Calculated properties

DFT (r2SCAN) gives LaGa<sub>2</sub> (P6/mmm) a density of electronic states g(E) within roughly 0.2 eV on either side of the Fermi level of 0.461 states/eV per atom, a mean carrier speed at the Fermi energy of 5.160 10⁵ m/s, a Drude plasma energy ħω_p averaged over directions of 3.847 eV, an unscreened plasma energy in the basal plane of 4.091 eV, a bare c-axis plasma frequency ω<sub>p</sub>,c of 3.304 eV and a mean ρ<sub>0</sub> × λ over crystal directions of 18.72 10⁻¹⁶ Ω m². DFT-PBE gives MAX-phase Ti<sub>2</sub>CGe (remark: doubtful) a density of electronic states g(E) within roughly 0.2 eV on either side of the Fermi level of 0.393 states/eV per atom. r2SCAN+rVV10 predicts that LaMo2B2 (I4/mmm) has a density of electronic states g(E) within roughly 0.2 eV on either side of the Fermi level of 0.244 states/eV per atom, a Drude plasma energy ħω_p averaged over directions of 4.098 eV, an unscreened plasma energy in the basal plane of 4.945 eV, a bare c-axis plasma frequency ω<sub>p</sub>,c of 1.217 eV, a mean ρ<sub>0</sub> × λ over crystal directions of 21.94 10⁻¹⁶ Ω m² and a ρλ perpendicular to the c-axis of 15.81 10⁻¹⁶ Ω m². DFT-PBEsol predicts that Ta3Ni (Pm-3m) has a density of electronic states g(E) within roughly 0.2 eV on either side of the Fermi level of 1.184 states/eV per atom and a mean carrier speed at the Fermi energy of 3.559 10⁵ m/s. DFT-PBE predicts that A15 V<sub>3</sub>Si (Pm-3n) (external pressure of 9 GPa) has a density of electronic states g(E) within roughly 0.2 eV on either side of the Fermi level of 1.486 states/eV per atom. r2SCAN+rVV10 gives NbRuAl<sub>2</sub> (I-4m2) a density of electronic states g(E) within roughly 0.2 eV on either side of the Fermi level of 0.473 states/eV per atom and a mean carrier speed at the Fermi energy of 4.155 10⁵ m/s. DFT (LDA) gives Tc (Fm-3m) a density of electronic states g(E) within roughly 0.2 eV on either side of the Fermi level of 1.121 states/eV per atom and a mean carrier speed at the Fermi energy of 6.737 10⁵ m/s. DFT-PBEsol predicts that LiTiO2 (P-3m1) has a density of electronic states g(E) within roughly 0.2 eV on either side of the Fermi level of 0.338 states/eV per atom, a mean carrier speed at the Fermi energy of 4.478 10⁵ m/s, a Drude plasma energy ħω_p averaged over directions of 4.506 eV, an unscreened plasma energy in the basal plane of 5.452 eV, a bare c-axis plasma frequency ω<sub>p</sub>,c of 1.216 eV and a mean ρ<sub>0</sub> × λ over crystal directions of 11.19 10⁻¹⁶ Ω m². DFT-PBEsol predicts that hcp Ag (P6<sub>3</sub>/mmc) (external pressure of 3 GPa) has a density of electronic states g(E) within roughly 0.2 eV on either side of the Fermi level of 0.278 states/eV per atom, a mean carrier speed at the Fermi energy of 13.34 10⁵ m/s, a Drude plasma energy ħω_p averaged over directions of 9.168 eV, an unscreened plasma energy in the basal plane of 9.179 eV, a bare c-axis plasma frequency ω<sub>p</sub>,c of 9.144 eV and a mean ρ<sub>0</sub> × λ over crystal directions of 8.047 10⁻¹⁶ Ω m². In experiments on Ag (Fm-3m) at ambient pressure, the plasma energy is 8.88 eV (Drude fit to reflectance), the plasma energy is 9.17 eV (Drude fit to measured dielectric function) and the plasma energy is 9.1 eV (Drude model parameter). DFT-PBEsol gives WMo (P21/m) (on the lattice of TiMo) a density of electronic states g(E) within roughly 0.2 eV on either side of the Fermi level of 0.531 states/eV per atom, a mean carrier speed at the Fermi energy of 7.266 10⁵ m/s, a Drude plasma energy ħω_p averaged over directions of 7.992 eV and a mean ρ<sub>0</sub> × λ over crystal directions of 7.131 10⁻¹⁶ Ω m². DFT (LDA) predicts that W<sub>7</sub>Mo (P-4m2) has a density of electronic states g(E) within roughly 0.2 eV on either side of the Fermi level of 0.336 states/eV per atom. LDA (VWN)+SOC gives hexagonal NbB<sub>2</sub> a density of electronic states g(E) within roughly 0.2 eV on either side of the Fermi level of 0.343 states/eV per atom and a mean carrier speed at the Fermi energy of 8.189 10⁵ m/s. DFT (r2SCAN) predicts that AgCuGa (P3m1) has a density of electronic states g(E) within roughly 0.2 eV on either side of the Fermi level of 0.293 states/eV per atom, a mean carrier speed at the Fermi energy of 10.27 10⁵ m/s, a G<sub>VRH</sub> of 25.21 GPa, a Hill Young's modulus E<sub>H</sub> of 70.05 GPa, a C<sub>11</sub> of 140.0 GPa and a C<sub>12</sub> of 98.67 GPa. PBE+rVV10L predicts that NbTaW<sub>2</sub> (P4/mmm) has a density of electronic states g(E) within roughly 0.2 eV on either side of the Fermi level of 0.693 states/eV per atom and a mean carrier speed at the Fermi energy of 6.646 10⁵ m/s. PBE+D3 predicts that the (110) surface of CdO (Fm-3m) (11.8 Å film) (remark: doubtful) has a density of electronic states g(E) within roughly 0.2 eV on either side of the Fermi level of 0.131 states/eV per atom. revPBE gives B11 TiAg ((001)-plane biaxial strain: +3%, cell clamped out of plane) a density of electronic states g(E) within roughly 0.2 eV on either side of the Fermi level of 0.474 states/eV per atom and an average in-plane stress (σ<sub>xx</sub> + σ<sub>yy</sub>)/2 (tensile > 0) of 5.633 GPa. LDA (VWN) predicts that NiCuSn (P3m1) has a density of electronic states g(E) within roughly 0.2 eV on either side of the Fermi level of 0.558 states/eV per atom and a mean carrier speed at the Fermi energy of 5.746 10⁵ m/s. SCAN gives WN (P6<sub>3</sub>/mmc) (at the lattice parameters of NbN) a density of electronic states g(E) within roughly 0.2 eV on either side of the Fermi level of 0.695 states/eV per atom and a mean carrier speed at the Fermi energy of 4.422 10⁵ m/s. DFT (LDA) predicts that NaZnSb (P4/nmm) ((001) plane strained biaxially by +2%) has a density of electronic states g(E) within roughly 0.2 eV on either side of the Fermi level of 0.110 states/eV per atom. DFT-PBE gives IrS<sub>2</sub> (P4<sub>2</sub>/mnm) a density of electronic states g(E) within roughly 0.2 eV on either side of the Fermi level of 0.942 states/eV per atom. DFT (LDA) predicts that IrO2 (P42/mnm) has a density of electronic states g(E) within roughly 0.2 eV on either side of the Fermi level of 0.467 states/eV per atom. vdW-DF2 predicts that C15 ScAl<sub>2</sub> (Fd-3m) has a density of electronic states g(E) within roughly 0.2 eV on either side of the Fermi level of 0.613 states/eV per atom. DFT (r2SCAN) gives Co2P (Fm-3m) (remark: doubtful) a density of electronic states g(E) within roughly 0.2 eV on either side of the Fermi level of 0.451 states/eV per atom. WC gives K (Im-3m) a density of electronic states g(E) within roughly 0.2 eV on either side of the Fermi level of 0.735 states/eV per atom, a mean carrier speed at the Fermi energy of 8.367 10⁵ m/s, a Drude plasma energy ħω_p averaged over directions of 4.229 eV and a mean ρ<sub>0</sub> × λ over crystal directions of 21.75 10⁻¹⁶ Ω m². Measurements on K (Im-3m) find a plasma energy of 3.9 eV. DFT-PBEsol predicts that CaCu<sub>2</sub>Si<sub>2</sub> (I4/mmm) has a density of electronic states g(E) within roughly 0.2 eV on either side of the Fermi level of 0.301 states/eV per atom, a G<sub>VRH</sub> of 59.11 GPa, a Hill Young's modulus E<sub>H</sub> of 148.7 GPa, a C<sub>11</sub> of 188.4 GPa, a C<sub>12</sub> of 30.67 GPa and a C<sub>13</sub> of 75.11 GPa. DFT-PBEsol predicts that Sc<sub>2</sub>C (R-3m) has a density of electronic states g(E) within roughly 0.2 eV on either side of the Fermi level of 0.823 states/eV per atom, a mean carrier speed at the Fermi energy of 1.885 10⁵ m/s, a Drude plasma energy ħω_p averaged over directions of 2.327 eV, an unscreened plasma energy in the basal plane of 2.746 eV, a bare c-axis plasma frequency ω<sub>p</sub>,c of 1.080 eV and a mean ρ<sub>0</sub> × λ over crystal directions of 18.33 10⁻¹⁶ Ω m². DFT-PBEsol predicts that HfNbGe<sub>2</sub> (P4/mmm) has a density of electronic states g(E) within roughly 0.2 eV on either side of the Fermi level of 0.600 states/eV per atom, a mean carrier speed at the Fermi energy of 4.031 10⁵ m/s, a G<sub>VRH</sub> of 54.43 GPa, a Hill Young's modulus E<sub>H</sub> of 144.4 GPa, a C<sub>11</sub> of 209.6 GPa and a C<sub>12</sub> of 165.3 GPa. PW91 gives AuZn<sub>3</sub> (Pm-3m) (at the lattice parameters of AuCu<sub>3</sub>) a density of electronic states g(E) within roughly 0.2 eV on either side of the Fermi level of 0.209 states/eV per atom, a G<sub>VRH</sub> of 45.71 GPa, a Hill Young's modulus E<sub>H</sub> of 127.2 GPa, a C<sub>11</sub> of 236.5 GPa, a C<sub>12</sub> of 173.8 GPa and a C<sub>44</sub> of 58.87 GPa. optB88-vdW predicts that TiAu2Al (Fm-3m) has a density of electronic states g(E) within roughly 0.2 eV on either side of the Fermi level of 0.565 states/eV per atom and a mean carrier speed at the Fermi energy of 4.171 10⁵ m/s. optB86b-vdW predicts that AgAl (P3m1) has a density of electronic states g(E) within roughly 0.2 eV on either side of the Fermi level of 0.266 states/eV per atom and a mean carrier speed at the Fermi energy of 8.806 10⁵ m/s. DFT (LDA) gives TiSi (Fm-3m) a density of electronic states g(E) within roughly 0.2 eV on either side of the Fermi level of 0.300 states/eV per atom, a mean carrier speed at the Fermi energy of 3.596 10⁵ m/s, a Drude plasma energy ħω_p averaged over directions of 2.587 eV and a mean ρ<sub>0</sub> × λ over crystal directions of 33.69 10⁻¹⁶ Ω m². DFT-PBE predicts that VNbCO (P3m1) has a density of electronic states g(E) within roughly 0.2 eV on either side of the Fermi level of 0.450 states/eV per atom and a mean carrier speed at the Fermi energy of 3.065 10⁵ m/s.